Simulation summary

We ran r2SCAN+rVV10 with HSE06 band edges on Li incorporated on the Zn sublattice in orthorhombic MgZnSe<sub>2</sub> [Pmc2<sub>1</sub>, orthorhombic] (at the allowed chemical potentials that minimize its formation energy) (remark: further charges may be stable) and found that its defect formation energy at mid-gap is 0.07 eV. When a Ga-site vacancy in orthorhombic Ba<sub>2</sub>YGaTe<sub>5</sub> [Cmc2<sub>1</sub>, orthorhombic] (at the allowed chemical potentials that minimize its formation energy) is calculated with r2SCAN+rVV10 with HSE06 band edges (remark: further charges may be stable), the defect formation energy at mid-gap is 1.06 eV. When Na vacancy in NaSmSe2 [R-3m] (in the growth that favours it most) is calculated with r2SCAN+rVV10 with HSE06 band edges (remark: further charges may be stable), the defect formation energy at mid-gap is 0.56 eV. We ran r2SCAN+rVV10 with HSE06 band edges on a C-site vacancy in triclinic C<sub>7</sub>H<sub>10</sub>Al<sub>3</sub>FNO<sub>12</sub>P<sub>3</sub> [P-1, triclinic] (2i site at (0.08, 0.24, 0.3), in equilibrium with the host's decomposition products) (remark: further charges may be stable) and found that its defect formation energy at mid-gap is 0.43 eV. When Nb incorporated on the Ti sublattice in triclinic CuTiPSe<sub>5</sub> [P-1, triclinic] (most favourable growth environment for this defect, position 2i, (x, y, z) = (0.23, 0.5, 0.5)) is calculated with r2SCAN+rVV10 with HSE06 band edges, the defect formation energy at mid-gap is 0.19 eV. We ran r2SCAN with HSE06 band edges on Zr incorporated on the Lu sublattice in rhombohedral RbLuO<sub>2</sub> [R-3m, rhombohedral] (at the allowed chemical potentials that minimize its formation energy) (remark: further charges may be stable) and found that its defect formation energy at mid-gap is -0.70 eV. We ran r2SCAN+rVV10 with HSE06 band edges on Mg incorporated on the Cu sublattice in tetragonal CuZn<sub>2</sub>AlTe<sub>4</sub> [I-42m, tetragonal] (at the allowed chemical potentials that minimize its formation energy) and found that its defect formation energy at mid-gap is 0.87 eV. We ran r2SCAN with HSE06 band edges on a N-on-Ga antisite in trigonal InGa<sub>3</sub>N<sub>4</sub> [P3m1, trigonal] (Wyckoff position 1b (1/3, 2/3, 0.74), in equilibrium with the host's decomposition products) (remark: further charges may be stable) and found that its defect formation energy at mid-gap is 5.78 eV. When Cs on Na's site in CsNaTiO3 [Cmcm] (in the growth that favours it most) is calculated with r2SCAN with HSE06 band edges, the defect formation energy at mid-gap is 1.65 eV. We ran r2SCAN with HSE06 band edges on a H interstitial in sinoite (disilicon dinitride oxide) (at the allowed chemical potentials that minimize its formation energy) and found that its defect formation energy at mid-gap is 2.19 eV. We ran r2SCAN with HSE06 band edges on a Se-on-Zn antisite in wurtzite zinc(II) selenide [P6<sub>3</sub>mc, hexagonal] (at the allowed chemical potentials that minimize its formation energy) and found that its defect formation energy at mid-gap is 1.75 eV. When F on O's site in C8H8O2 [P21/c] (site 4e at 0.11 0.05 0.87, in equilibrium with the phases into which the crystal would decompose) is calculated with r2SCAN+rVV10 with HSE06 band edges, the defect formation energy at mid-gap is 1.55 eV. When Mg incorporated on the Ga sublattice in tetragonal AgCd<sub>2</sub>GaSe<sub>4</sub> [I-42m, tetragonal] (at the allowed chemical potentials that minimize its formation energy) is calculated with r2SCAN+rVV10 with HSE06 band edges (remark: further charges may be stable), the defect formation energy at mid-gap is 0.58 eV. When an O-site vacancy in monoclinic K<sub>3</sub>Nd(PO<sub>4</sub>)<sub>2</sub> [P2<sub>1</sub>/m, monoclinic] (at (0.94, 0.25, 0.9), Wyckoff 2e, for the growth condition that minimizes the defect's E<sub>f</sub>) is calculated with r2SCAN with HSE06 band edges (remark: further charges may be stable; The perfect crystal gains by a distortion that a defect or a carrier set off in another calculation, so it is probably unstable at 0 K, and these numbers are for the undistorted form), the defect formation energy at mid-gap is 0.78 eV. When O incorporated on the F sublattice in monoclinic SrYF<sub>5</sub> [C2/c, monoclinic] (at (0, 0.88, 0.25), Wyckoff 4e, for the growth condition that minimizes the defect's E<sub>f</sub>) is calculated with r2SCAN with HSE06 band edges, the defect formation energy at mid-gap is 1.06 eV. We ran r2SCAN+rVV10 with HSE06 band edges on a S-site vacancy in monoclinic W<sub>2</sub>SeS<sub>3</sub> [Pm, monoclinic] (1b lattice site, (x, y, z) = (0.33, 0.5, 0.24), growth limit where this defect forms most easily) and found that its defect formation energy at mid-gap is 1.85 eV.